DFT results

Calculations on InPtTi2 [P4/mmm] with r2SCAN meta-GGA yield an absorption of a small sphere in water (400 to 700 nm) of 17 μm²/μm³ and an absorption of a small sphere in water (700 to 1350 nm) of 6.4 μm²/μm³.
With r2SCAN meta-GGA, we obtain for Cu6ScY5 [Immm] a states at the Fermi level of 0.54 per eV per atom.
Calculations on Ba4OBr6 [P6_3mc] with r2SCAN+SOC yield a r2SCAN gap with the coupling of 5.07 eV.
With PET-MAD-S 1.6 (machine-learned potential), we obtain for PtRuW2 [P4/mmm] a volume of 15.0 Å³ per atom.